{"compound": "C4Th", "space_group": "C2/m", "method": "DFT-r2SCAN", "total spin moment per formula unit [μB]": 0.00}
{"compound": "Co5Sc4Ti", "space_group": "P4/mmm", "method": "DFT-r2SCAN", "total spin moment per formula unit [μB]": 1.69}
{"compound": "FeO48PSi22", "space_group": "P1", "method": "PBE0", "remark": "the magnetic order is undecided", "magnetic moment [μB/formula unit]": 5.00}
{"compound": "Fe4GaMn", "space_group": "P3m1", "method": "DFT-r2SCAN", "net moment per formula unit [μB]": 12.8}
{"compound": "N4Ta2Tm", "space_group": "Cmcm", "method": "DFT-r2SCAN", "remark": "4f moments left out", "magnetic moment [μB per formula unit]": 0.00}
{"compound": "O5Sb2", "space_group": "C2221", "method": "DFT-HSE06", "total magnetic moment [μB per formula unit]": 0.00}
{"compound": "K4PtTe4", "space_group": "Pmmm", "method": "optB86b-vdW", "total spin moment [μB/formula unit]": 0.00}
{"compound": "AmCl3", "space_group": "P63/m", "method": "HSE06+SOC", "magnetic moment [μB per formula unit]": 5.32}